Calculated properties

According to RPA+ on r2SCAN's orbitals, a neutral fluorine vacancy in strontium fluoride (fluorite-type, neutral, unpaired electrons: 1) (remark: not checked against measurements) has an E<sub>f</sub> (μ = 1/2 E(F<sub>2</sub>), free molecule) of 6.96 eV.

At the r2SCAN meta-GGA level, huntite-type thulium aluminum borate shows a k²_max (thickness-shear mode) of 9.5 %, a maximum e<sub>31</sub>,f of 1.45 C m⁻² and a maximum piezoelectric energy-harvesting figure of merit (FOM) of 24.2 GPa.

At the r2SCAN with spin–orbit coupling level, LaAg<sub>5</sub>F<sub>8</sub> (space group I-4m2, tetragonal) (remark: The undoped crystal's own electrons and holes change the coefficient by 10 μV/K or more up to 10¹⁹ per cm³ at 900 K, and the second set's often at heavier doping and lower temperature too. Those values hang on the gap, and on giving electrons and holes the same relaxation time. r2SCAN usually makes a gap too narrow. HSE06 gives these bands a gap of 2.62 eV; The holes are so heavy that they may hop rather than move in bands, which the calculation assumes) shows a σ<sub>a</sub>/τ (undoped, 900 K) of 0.0076 ×10¹⁸ per Ω m s and an intrinsic σ/τ along c at 900 K of 0.0095 ×10¹⁸ per Ω m s.

According to r2SCAN+rVV10 with HSE06 band edges, I41/amd TiO2(101) on C2/c SnNb2O6(100) has an E<sub>v</sub>(TiO<sub>2</sub>) - E<sub>v</sub>(SnNb<sub>2</sub>O<sub>6</sub>) of -2.72 eV and an E<sub>c</sub>(TiO<sub>2</sub>) - E<sub>c</sub>(SnNb<sub>2</sub>O<sub>6</sub>) of -1.61 eV.